Computed values

According to HSE06, SrV<sub>2</sub>O<sub>10</sub>As<sub>2</sub> (P2<sub>1</sub>2<sub>1</sub>2<sub>1</sub>) has a max. abs. magnetic moment per V atom (within atomic spheres) of 0.75 μ_B and a max. abs. magnetic moment per O atom (within atomic spheres) of 0.11 μ_B. At the HSE06 level, Ni2Ge(BO3)2 (R-3) shows a max. abs. magnetic moment per Ni atom (within atomic spheres) of 1.71 μ_B.